| Compound | Symmetry | Functional | Result |
|---|---|---|---|
| Ag3SbO4 | P2/c | HSE06 | unit-cell volume 225.1 Å³; number of formula units Z 2 |
| BiSbTe3 | R3m | PBE+D3(BJ) | unit cell volume (hexagonal axes, Z = 3) 486.9 Å³; volume per atom 32.46 Å³ |
| stannite Cu2CdSnTe4 | - | r2SCAN+rVV10 | cell volume (16 atoms) 476.3 Å³; volume per atom 29.77 Å³ |
| CsPb2GaCl8 | P-1 | r2SCAN+rVV10 | unit cell volume 344.4 Å³; number of formula units Z 1 |
| AuPS2 | Pm | r2SCAN+rVV10 | unit-cell volume 87.64 Å³; number of atoms in the cell 4 |
| Ti3VO6 | Pc | r2SCAN | conventional cell volume 205.4 Å³; number of atoms in the cell 20; volume per atom 10.27 Å³ |
| TiNbB2 | Amm2 | r2SCAN | unit cell volume 87.92 Å³; number of formula units Z 2 |
| Pd7Au2Bi | C2/m | r2SCAN+rVV10 | volume of the unit cell (20 atoms) 320.6 Å³ |